Computed values

## Pt5SiBi (P4/mmm)
r²SCAN results
interband ε2 (0.5 eV): 56
interband ε2 (0.75 eV): 38
interband ε2 (1 eV): 35
interband ε2 (1.25 eV): 41
interband ε2 (1.5 eV): 40
interband ε2 (2 eV): 34

## NiLaB4 (I4/mmm)
r²SCAN results
interband ε2 (0.5 eV): 50
interband ε2 (0.75 eV): 25
interband ε2 (1 eV): 25
interband ε2 (1.25 eV): 26
interband ε2 (1.5 eV): 23
interband ε2 (2 eV): 14

## Ca3Mg7Rh4 (C2/m)
r²SCAN results
interband ε2 (0.5 eV): 91
interband ε2 (0.75 eV): 56
interband ε2 (1 eV): 41
interband ε2 (1.25 eV): 29
interband ε2 (1.5 eV): 23
interband ε2 (2 eV): 15

## Ru3RhGa4 (Pmmm)
r²SCAN results
interband ε2 (3 eV): 12
interband ε2 (5 eV): 5.5

## In7Ir2Zr (I4/mmm)
r²SCAN results
interband ε2 (3 eV): 14
interband ε2 (5 eV): 9.0

## IrCo3Sc2 (R-3m)
r²SCAN results
interband ε2 (3 eV): 14
interband ε2 (5 eV): 8.4

## LaCaC4 (C2/m)
r²SCAN results
interband ε2 (0.5 eV): 3.2
interband ε2 (0.75 eV): 18
interband ε2 (1 eV): 4.1
interband ε2 (1.25 eV): 1.7
interband ε2 (1.5 eV): 0.90
interband ε2 (2 eV): 0.32

## Zn2Ag4Y (I4/mmm)
r²SCAN results
interband ε2 (3 eV): 11
interband ε2 (5 eV): 4.6

## In4PtSr (Cmcm)
r²SCAN results
interband ε2 (0.5 eV): 86
interband ε2 (0.75 eV): 49
interband ε2 (1 eV): 34
interband ε2 (1.25 eV): 34
interband ε2 (1.5 eV): 30
interband ε2 (2 eV): 20

## Rh2MgSrGe2 (P4mm)
r²SCAN results
interband ε2 (0.5 eV): 14
interband ε2 (0.75 eV): 19
interband ε2 (1 eV): 24
interband ε2 (1.25 eV): 22
interband ε2 (1.5 eV): 19
interband ε2 (2 eV): 15

## PdN2Se (Cmcm)
r2SCAN+rVV10 results
interband ε2 (3 eV): 2.8
interband ε2 (5 eV): 4.2

## GaCu2Mg3Ca2 (Cm)
r²SCAN results
interband ε2 (0.5 eV): 90
interband ε2 (0.75 eV): 66
interband ε2 (1 eV): 49
interband ε2 (1.25 eV): 33
interband ε2 (1.5 eV): 26
interband ε2 (2 eV): 14

## Ir3Rh2Cr3 (Immm)
r²SCAN results
interband ε2 (3 eV): 30
interband ε2 (5 eV): 6.8

## MnMoGe (I4/mmm)
r²SCAN results
interband ε2 (0.5 eV): 84
interband ε2 (0.75 eV): 49
interband ε2 (1 eV): 39
interband ε2 (1.25 eV): 30
interband ε2 (1.5 eV): 22
interband ε2 (2 eV): 17

## YAg2In (Fm-3m)
r²SCAN results
interband ε2 (3 eV): 10
interband ε2 (5 eV): 7.6

## YAg2Zn4 (I4/mmm)
r²SCAN results
interband ε2 (0.5 eV): 40
interband ε2 (0.75 eV): 27
interband ε2 (1 eV): 29
interband ε2 (1.25 eV): 35
interband ε2 (1.5 eV): 24
interband ε2 (2 eV): 19

## Rh2La3CaSi6 (P6/mmm)
r²SCAN results
interband ε2 (3 eV): 13
interband ε2 (5 eV): 10

## Pd2Sc3Y (Pmc2_1)
r²SCAN results
interband ε2 (3 eV): 9.6
interband ε2 (5 eV): 8.7

## InAg2MgBa (I-4m2)
r²SCAN results
interband ε2 (3 eV): 6.2
interband ε2 (5 eV): 3.7

## CdNi4P3 (Imm2)
r²SCAN results
interband ε2 (3 eV): 12
interband ε2 (5 eV): 9.7

## V3Ti2Si4 (P2_1/c)
r²SCAN results
interband ε2 (0.5 eV): 65
interband ε2 (0.75 eV): 53
interband ε2 (1 eV): 38
interband ε2 (1.25 eV): 28
interband ε2 (1.5 eV): 23
interband ε2 (2 eV): 18

## MgPd7Sb2As2 (I4/mmm)
r²SCAN results
interband ε2 (3 eV): 8.9
interband ε2 (5 eV): 4.2

## AlCr4V (F-43m)
r²SCAN results
interband ε2 (3 eV): 22
interband ε2 (5 eV): 10

## La3PSe2 (C2/c)
r2SCAN+rVV10 results
interband ε2 (3 eV): 3.5
interband ε2 (5 eV): 6.7

## Ru4ScB4 (I4_1/acd)
r²SCAN results
interband ε2 (3 eV): 19
interband ε2 (5 eV): 9.7

## Sc6AsP2Se3 (C2/m)
r²SCAN results
interband ε2 (0.5 eV): 14
interband ε2 (0.75 eV): 3.7
interband ε2 (1 eV): 4.7
interband ε2 (1.25 eV): 5.9
interband ε2 (1.5 eV): 3.9
interband ε2 (2 eV): 5.2

## In3La2Sr (P4/mmm)
r²SCAN results
interband ε2 (0.5 eV): 35
interband ε2 (0.75 eV): 33
interband ε2 (1 eV): 40
interband ε2 (1.25 eV): 33
interband ε2 (1.5 eV): 30
interband ε2 (2 eV): 20

## Ti2Ge (P63/mmc)
r²SCAN results
interband ε2 (0.5 eV): 86
interband ε2 (0.75 eV): 64
interband ε2 (1 eV): 44
interband ε2 (1.25 eV): 33
interband ε2 (1.5 eV): 29
interband ε2 (2 eV): 19

## AgScSbS4 (Imma)
r²SCAN results
interband ε2 (0.5 eV): 1.5
interband ε2 (0.75 eV): 1.1
interband ε2 (1 eV): 1.8
interband ε2 (1.25 eV): 1.9
interband ε2 (1.5 eV): 1.7
interband ε2 (2 eV): 1.6

## PdNi2P (Cmcm)
r²SCAN results
interband ε2 (3 eV): 11
interband ε2 (5 eV): 6.5

## Mo2Ti (I4/mmm)
r²SCAN results
interband ε2 (0.5 eV): 61
interband ε2 (0.75 eV): 46
interband ε2 (1 eV): 34
interband ε2 (1.25 eV): 37
interband ε2 (1.5 eV): 38
interband ε2 (2 eV): 31

## ZnCo2Fe (P4/mmm)
r²SCAN results
interband ε2 (0.5 eV): 49
interband ε2 (0.75 eV): 39
interband ε2 (1 eV): 38
interband ε2 (1.25 eV): 24
interband ε2 (1.5 eV): 28
interband ε2 (2 eV): 21